Computed values

Task: estimate the r²SCAN result for CuAu-I-type MnPd (for T = 600 K).
Answer: size of cubic forces relative to harmonic forces in per cent for classical thermal motion 22, percent 4-phonon contribution to τ⁻¹ of heat-carrying phonons 20 and 100 × κC/(κP + κC) 1

Task: estimate the r²SCAN result for monoclinic Ba5B4O10F2 (C2/c) (for T = 300 K).
Answer: size of cubic forces relative to harmonic forces in per cent for classical thermal motion 15

Task: estimate the r²SCAN result for tetragonal ZrTiN2 (P4/mmm) (for T = 300 K).
Answer: size of cubic forces relative to harmonic forces in per cent for classical thermal motion 12, percent 4-phonon contribution to τ⁻¹ of heat-carrying phonons 9 and 100 × κC/(κP + κC) 1

Q: What does r²SCAN give for ZnInAlS4 (I-4) (at 600 K)?
A: The size of cubic forces relative to harmonic forces in per cent for classical thermal motion is 26, the percent 4-phonon contribution to τ⁻¹ of heat-carrying phonons is 16 and the 100 × κC/(κP + κC) is 3.